Calculated properties

With r2SCAN+rVV10 with HSE06 band edges, we obtain for Li incorporated on the Ca sublattice in BaCaMgSbP (space group Cmc21) (remark: further charges may be stable) a number of unpaired electrons (q = 0) of 1 and a number of unpaired electrons (q = -1) of 0.00.

With r2SCAN+rVV10, we obtain for CrTe2F (space group R-3m) a logarithmic volume derivative of the magnetic moment of 0.81 and a bulk modulus (K) of 44.8 GPa.

With HSE06, we obtain for Ca2Cu2Sn (space group Cmmm) (on the lattice of Y2Cu2Sn) a minimum optical phonon frequency ω_min at the Γ point (imaginary modes negative) of 90.43 cm-1.

Calculations on delafossite CuScO2 (space group R-3m) with DD-r2SCANH with spin-orbit coupling yield an offset of the lowest direct gap above the band gap computed with DD-r²SCANH of 0.04 eV.